r2SCAN+U predicts that CdI2-type VCl2 [P-3m1] has a cell volume (3 atoms) of 68.67 Å³. SevenNet-0 (machine-learned potential) gives MoP (molybdenum phosphide) [#187] a cell volume (Z = 1) of 29.20 Å³. PBEsol gives ZrSiGe2 [#25] a cell volume of 202.1 Å³ and a number of atoms in the cell of 8. r²SCAN predicts that GePoO4 [P2/c] has a cell volume (Z = 2) of 139.4 Å³. MACE-MPA-0 (machine-learned potential) predicts that Mo2CGe [#194] has a cell volume (8 atoms) of 102.3 Å³. PBEsol gives In3GaP4 [#215] a cell volume of 191.8 Å³, a number of formula units Z of 1 and a volume per atom of 23.98 Å³. PET-OMat-S (machine-learned potential) predicts that NbRuCoAl [Pmmm] has a cell volume (Z = 1) of 56.76 Å³. r²SCAN predicts that Li3Pd2CuH9 [#123] has a cell volume of 122.1 Å³ and a number of atoms in the cell of 15. PBE gives WS2 (tungsten disulfide) [#28] a cell volume of 412.6 Å³ and a number of atoms in the cell of 18. rev-vdW-DF2 predicts that SrCu [#194] has a cell volume (8 atoms) of 243.4 Å³. SevenNet-l3i5 (machine-learned potential) gives Ir2Pd2Co3NiSi4 [#42] a cell volume of 605.8 Å³ and a number of formula units Z of 4. r²SCAN predicts that Y4MnFe3O12 [#14] has a cell volume of 448.0 Å³ and a number of formula units Z of 2. r²SCAN gives Au5In2 [#15] a cell volume (28 atoms) of 525.6 Å³. PET-MAD-S 1.6 (machine-learned potential) predicts that HgZnSeTe [#156] has a cell volume of 116.1 Å³ and a number of formula units Z of 1. BEEF-vdW gives CdAl2Se3Te [#1] a cell volume (7 atoms) of 202.4 Å³. PET-OMAD-S+D3(BJ) (machine-learned potential) gives MgZnO2 [#186] a cell volume of 93.07 Å³, a number of formula units Z of 2 and a volume per atom of 11.63 Å³.